Calculated properties

tetragonal Al2 Co1 Mn1 Rh2 Ti2 (P4̄m2, No. 115) | r²SCAN | energy above hull (E_hull) 5 meV/atom | crystal binding energy relative to isolated atoms 5.18 eV/atom | density of states at the Fermi energy 0.40 per eV per atom | γ_bare 7.60 mJ/(mol K²) | density 7.06 g/cm³
tetragonal Ag1 Mg1 Se4 Zn2 (I4̄2m, No. 121) | r²SCAN+rVV10 | constant-volume heat capacity (Cv, 50 K) 75.2 J/(mol K) | constant-volume heat capacity (Cv, 100 K) 135.2 J/(mol K) | constant-volume heat capacity (Cv, 200 K) 178.4 J/(mol K) | constant-volume heat capacity (Cv, 298 K) 189.6 J/(mol K) | constant-volume heat capacity (Cv, 600 K) 196.8 J/(mol K) | constant-volume heat capacity (Cv, 1000 K) 198.4 J/(mol K)
Y8FeSb3Se4 (R-3m) | PBEsol+DMFT | Sommerfeld coefficient γ 26.77 mJ/(mol K²)
monoclinic Pt6 Si5 (P2₁/m, No. 11) | r²SCAN | energy above hull (E_hull) 0.0 meV/atom | crystal binding energy relative to isolated atoms 5.93 eV/atom | density of states at the Fermi energy 0.12 per eV per atom | γ_bare 3.1 mJ/(mol K²) | density 12.94 g/cm³ | formation energy E_f calculated with spin–orbit coupling (SOC) -0.685 eV/atom [expt.: density = 13.373 g/cm³ (X-ray)]
Mn4ZnGaN2 (P-6m2) | r²SCAN | energy above hull (E_hull) 31 meV/atom | crystal binding energy relative to isolated atoms 3.75 eV/atom | density of states at the Fermi energy 0.46 per eV per atom | γ_bare 8.64 mJ/(mol K²) | density 6.69 g/cm³
orthorhombic Ni1 Si1 V1 (Pnma, No. 62) | PBEsol+DMFT | Sommerfeld coefficient γ 7.947 mJ/(mol K²)
tetragonal Pd1 Sn2 Y1 (P4/nmm, No. 129) | r²SCAN | energy above hull (E_hull) 54 meV/atom | crystal binding energy relative to isolated atoms 4.38 eV/atom | density of states at the Fermi energy 0.46 per eV per atom | γ_bare 4.32 mJ/(mol K²) | density 7.77 g/cm³ | formation energy E_f calculated with spin–orbit coupling (SOC) -0.695 eV/atom
orthorhombic Al3 Co1 Ni3(100) surface (Imm2, No. 44), 4.0 Å film | PBEsol+DMFT | Sommerfeld coefficient γ 52.297 mJ/(mol K²)
trigonal molybdenum trichloride (MoCl3) (P3̄1c, No. 163) | r²SCAN+U+rVV10 | constant-volume heat capacity (Cv, 50 K) 26.0 J/(mol K) | constant-volume heat capacity (Cv, 100 K) 55.2 J/(mol K) | constant-volume heat capacity (Cv, 200 K) 82.8 J/(mol K) | constant-volume heat capacity (Cv, 298 K) 91.2 J/(mol K) | constant-volume heat capacity (Cv, 600 K) 97.6 J/(mol K) | constant-volume heat capacity (Cv, 1000 K) 98.8 J/(mol K) [expt.: MoCl3 (α, C2/m): heat capacity = 94.8 J/(mol K) (298.15 K)]
monoclinic Al1 Hf2 Si1 (P2₁/m, No. 11) | r²SCAN | energy above hull (E_hull) 52 meV/atom | crystal binding energy relative to isolated atoms 5.91 eV/atom | density of states at the Fermi energy 0.46 per eV per atom | γ_bare 4.36 mJ/(mol K²) | density 9.51 g/cm³ | formation energy E_f calculated with spin–orbit coupling (SOC) -0.668 eV/atom
rhombohedral Cs1 S2 Sm1 (R3̄m, No. 166) | r²SCAN+rVV10 | phonon contribution to the entropy (T = 50 K) 23.6 J/(mol K) | phonon contribution to the entropy (T = 100 K) 60.0 J/(mol K) | phonon contribution to the entropy (T = 200 K) 115.2 J/(mol K) | phonon contribution to the entropy (T = 298 K) 152.0 J/(mol K) | phonon contribution to the entropy (T = 600 K) 220.0 J/(mol K) | phonon contribution to the entropy (T = 1000 K) 270.4 J/(mol K)
orthorhombic Bi1 Ga3 O6 (Cmc2₁, No. 36) | PET-MAD, harmonic, at constant volume, on a structure that the potential relaxed and DFT didn't | lattice specific heat Cv at 298 K (harmonic phonons, ML potential) 191 J/(mol K)